1. rhombohedral CaYIr₃Ga [R3m, rhombohedral]: DFT-r2SCAN magnetic moment per atom 0.00 μB/atom
2. CaSc3Rh4 [R-3m], (01-12) surface, ending in half a plane of Sc over 2 Rh: DFT-r2SCAN work function Φ 3.25 eV
3. orthorhombic Pb₂SnSe₃ [Imm2, orthorhombic]: DFT-PBEsol ρ_calc 7.694 g/cm^3, mean nearest-neighbour (NN) spacing 2.976 angstrom, unit cell dimension a 4.278 angstrom, lattice parameter b 18.15 angstrom, unit-cell edge length c 4.281 angstrom, mean Se-site bond distance (CN = 6) 3.026 angstrom
4. monoclinic CuAuSe₄ [P2₁/m, monoclinic]: r²SCAN+SOC (remark: The undoped crystal's own electrons and holes change the coefficient by 10 μV/K or more up to 10¹⁹ per cm³ at 300 K, up to 10²⁰ at 600 K and up to 10²⁰ at 900 K, and the second set's often at heavier doping and lower temperature too. Those values, of which some even have their sign reversed, hang on the gap, and on giving electrons and holes the same relaxation time. r2SCAN usually makes a gap too narrow. HSE06 gives these bands a gap of 0.52 eV) intrinsic carrier concentration ni at T = 300 K 1.4e+18 cm⁻³, intrinsic carrier concentration ni at T = 600 K 1.2e+19 cm⁻³, intrinsic carrier concentration ni at T = 900 K 3.4e+19 cm⁻³
5. zircon-type hafnium silicate, V_Hf-P_Si: DFT-HSE06 (remark: the host may rearrange around P_Si–v_Hf(+2); P_Si–v_Hf can rearrange into a lower defect) total magnetization for charge state q = +2 1 μ_B
6. triclinic LiTl(IO₃)₄ [P-1, triclinic]: r²SCAN+rVV10 ΔE_hull 0.0 meV/atom, cohesion energy 3.05 eV atom⁻¹, ρ_calc 5.55 g/cm^3, DFT+SOC formation energy -0.590 eV atom⁻¹
7. K3Au2 [Immm]: DFT-r2SCAN DOS at the Fermi level 0.34 per eV per atom
8. alpha-Sr₂VO₄ [I4/mmm, tetragonal]: r²SCAN+U modulus of rigidity 74 GPa, modulus of elasticity 186 GPa
9. cubic ZrMoZn₄ [F-43m, cubic]: DFT-r2SCAN electronic density of states near the Fermi level (within about 0.2 eV) 0.407 states/eV per atom
10. ZrZn₂/3C-SiC (110): DFT-r2SCAN interfacial energy γ 1.67 J/m²
11. Pt4NiAu [P4/mmm]: DFT-HSE06 theoretical E_gap 0.00 eV
12. monoclinic HgSnGeO₅ [C2/c, monoclinic]: DFT-r2SCAN CBM effective mass 0.29 m_0
13. triclinic Na₂TlTiCl₆ [P1, triclinic]: r²SCAN+U+rVV10 theoretical E_gap 1.66 eV
14. NbMo5W [Pm]: DFT-r2SCAN average bond length from Mo to its 8 closest atoms 2.748 angstrom, average bond length from W to its 8 closest atoms 2.749 angstrom
15. 4H-SiC [P63mc], As on C's site, site 2b at 1/3 2/3 0.44, in the growth that favours it most: r²SCAN with HSE06 band edges (remark: further charges may be stable) formation energy for EF in the middle of the band gap 2.84 eV
16. monoclinic AlBN₂ [Cm, monoclinic], +1% biaxial strain in the (100) plane, other dimensions held: DFT-HSE06 theoretical Eg (direct) 4.737 eV
17. monoclinic KZnHTe [P2₁/m, monoclinic]: r²SCAN+rVV10 mean atomic volume 27.2 Å^3/atom
18. monoclinic Sb₂(SeO₃)₂(SeO₄) [C2/c, monoclinic]: DFT-HSE06 theoretical E_gap 4.98 eV
19. tetragonal Ba₂Pd₃PtAs₄ [P-4m2, tetragonal]: DFT-r2SCAN interband imaginary permittivity ε″ at 0.5 eV 45, interband imaginary permittivity ε″ at 0.75 eV 31, interband imaginary permittivity ε″ at 1 eV 29, interband imaginary permittivity ε″ at 1.25 eV 23, interband imaginary permittivity ε″ at 1.5 eV 14, interband imaginary permittivity ε″ at 2 eV 7.4
20. orthorhombic RbCdVF₆ [Imma, orthorhombic]: r²SCAN+U magnetic moment per atom 0.00 μB/atom
21. tetragonal YAu₄ [I4/m, tetragonal]: DFT-r2SCAN reflectance at 450 nm 54 %, reflectance at 550 nm 59 %, reflectance at 633 nm 59 %, reflectance at 650 nm 60 %
22. triclinic Yb₃AgO₆ [P-1, triclinic]: DFT-HSE06 theoretical E_gap 2.18 eV
23. monoclinic Mg₂Cd₂Se₃Te [C2, monoclinic], Cu_Cd, 8.33% Cu: DFT-PBEsol net magnetic moment of the simulation cell (spin only) 0.997 μ_B, maximum local spin moment 0.262 μ_B
24. tetragonal La₂ScRh₃Ge₄ [P-4m2, tetragonal]: DFT-r2SCAN 11 component of the elastic stiffness tensor in Voigt notation 166 GPa, 12 component of the elastic stiffness tensor in Voigt notation 85.8 GPa, 13 component of the elastic stiffness tensor in Voigt notation 97.0 GPa, 33 component of the elastic stiffness tensor in Voigt notation 170 GPa, 44 component of the elastic stiffness tensor in Voigt notation 50.5 GPa, 66 component of the elastic stiffness tensor in Voigt notation 25.9 GPa